Simulation summary

[r2SCAN] orthorhombic ZrSi6 [Pmma]: cell volume V (Z = 2) = 250.6 Å³
[GFN1-xTB (tight binding)] Al5InAs3P3 [P1]: cell volume V = 265.8 Å³, number of atoms in the cell = 12
[r2SCAN] monazite-type calcium sulphate [P21/c]: cell volume V = 284.9 Å³, number of formula units Z = 4
[r2SCAN] sperrylite (platinum diarsenide): cell volume V = 217.0 Å³, number of atoms in the cell = 12